Co2RhAl3 in P4/mmm by r²SCAN → colour CIELAB (L*) 74, colour CIELAB (a*) -1, colour CIELAB (b*) 6, colour CIELAB (C*) 6
alpha-Al2O3 in R-3c, rhombohedral, Zr at the Al position paired with N at the O position by HSE06 (remark: N_O–Zr_Al(+4) may not be converged; the host may rearrange around N_O–Zr_Al(+4)) → transition level above valence band (+4/+2) 0.86 eV, transition level below conduction band (+4/+2) 7.25 eV
Y3SbO7 in Cmcm, neutral O vacancy, site 16h at 0.2 0.38 0.53, O-rich by r²SCAN → formation energy 4.0 eV
IrPtZnAl in P4mm by r²SCAN → mean Bader basin volume (Ir) 20.6 Å³, mean Bader basin volume (Pt) 20.4 Å³, mean Bader basin volume (Zn) 9.8 Å³, mean Bader basin volume (Al) 4.3 Å³
RbMgPO4 in Pnma, orthorhombic by r²SCAN → quadrupole coupling size (Mg) 2.73 MHz, highest NQR line (Mg) 0.755 MHz, field gradient Vzz (P) -0.29 ×10²¹ V/m², field gradient's asymmetry (P) 0.79
TaRh in P4/mmm by PET-OMAD-S (machine-learned potential) → shear modulus (Hill average) 81.04 GPa, Young's modulus (Hill average) 218.0 GPa, elastic constant C11 379.7 GPa, elastic constant C12 117.1 GPa, elastic constant C13 187.0 GPa, elastic constant C33 380.7 GPa
Cd3Se2S in Cc, monoclinic, Se-on-Cd antisite defect, site 4a at 0.0 0.24 0.51 by r²SCAN+rVV10 with HSE06 band edges (remark: further charges may be stable) → unpaired electrons (charge +2) 0.00, unpaired electrons (charge +1) 1, unpaired electrons (charge 0) 0.00
CaCu2O2 in I41/amd, tetragonal by PET-MAD-S 1.6+D3(BJ) (machine-learned potential) → volume 13 Å³/atom
K3Po2S in P-62m, hexagonal by r²SCAN+rVV10 → resistivity times mean free path along worst axis 495 ×10⁻¹⁶ Ω m²
Sc3Y2GaN6 in P3m1, trigonal, on the lattice of Sc3In2GaN6 by HSE06+BSE → refractive index at 589 nm with excitons 2.617
Cd2BN2Cl in C2/c, monoclinic by r²SCAN → lowest optical phonon at the zone centre (negative if imaginary) 38.97 cm⁻¹, mean electronic relative permittivity 4.037, long-wavelength refractive index (mean over directions) 2.009
TaV2C in Cmcm, orthorhombic by r²SCAN → elastic constant (C44) 184 GPa, elastic constant (C55) 189 GPa, elastic constant (C66) 166 GPa